Ag2CuTaS4 (space group Pmn21) / r2SCAN / rms displacement along one axis at 298 K (Ag) 0.190 Å / rms displacement along one axis at 298 K (Cu) 0.155 Å / rms displacement along one axis at 298 K (Ta) 0.107 Å / rms displacement along one axis at 298 K (S) 0.133 Å
orthorhombic ordered Cd$_{0.25}$Mg$_{0.75}$Te (space group Pmm2) / SG4 / static permittivity 8.7
trigonal CsGeO$_6$I (space group P312), using the RbGeO$_6$I cell parameters / PBEsol+D3(BJ) / static permittivity 7.1
monoclinic La$_4$AgAu$_3$ (space group Pm) / r2SCAN / density of states within about 0.4 eV of the Fermi level 0.833 states/eV per atom / energy of mixing from LaAu and LaAg in the Pnma structure -2.928 meV/atom
orthorhombic Na$_3$TlAt$_4$ (space group Cmmm) / r2SCAN+rVV10 shifted to the HSE06 gap / refractive index at 589 nm (along a) 2.29 / refractive index at 589 nm (along b) 2.27 / refractive index at 589 nm (along c) 2.25
MgSe/Zn$_x$Mg$_{1-x}$Se (x = 0.625) heterojunction on a (001) InP substrate / HSE06 with spin–orbit coupling / electron barrier from the first layer into the second -0.367 eV / hole barrier from the first layer into the second -0.633 eV / calculated first layer's gap 3.52 eV / calculated second layer's gap 2.52 eV
hexagonal Cs$_2$NaSb (space group P6$_3$/mmc) / r2SCAN+rVV10 shifted to the HSE06 gap / refractive index at long wavelengths 2.60 / electronic permittivity 6.77 / refractive index at 589 nm 3.31 / birefringence at long wavelengths 0.086 / birefringence at 589 nm 0.050 / onset of direct absorption at 1 per μm 1.36 eV
α-Ge, complex formed by a substitutional carbon atom and a substitutional gallium atom (C$_{Ge}$–Ga$_{Ge}$) / r2SCAN / binding energy (positive if they attract) (C_Ge(0) + Ga_Ge(-1) → C_Ge–Ga_Ge(-1)) 0.31 eV
orthorhombic V$_2$FeCoP$_2$ (space group Pmc2$_1$) / r2SCAN / states at the Fermi level 0.29 per eV per atom
TiAlN$_2$(001) [rock salt (100)] on top of Cu$_3$Al(021) / r2SCAN+rVV10 / work of separation 2.20 J/m² / shortest distance across 2.12 Å / contact potential -3.08 eV
tetragonal NbPd$_4$Au$_3$ (space group I4/mmm) / r2SCAN / interband ε2 (0.5 eV) 41 / interband ε2 (0.75 eV) 28 / interband ε2 (1 eV) 34 / interband ε2 (1.25 eV) 38 / interband ε2 (1.5 eV) 46 / interband ε2 (2 eV) 44
KAgF4 (space group I4/mcm) / r2SCAN / bulk over shear modulus 2.87 / longitudinal sound speed 3.33 km/s / transverse sound speed 1.62 km/s / mean sound speed 1.83 km/s / Debye temperature 214 K / minimum lattice thermal conductivity 0.57 W/(m K)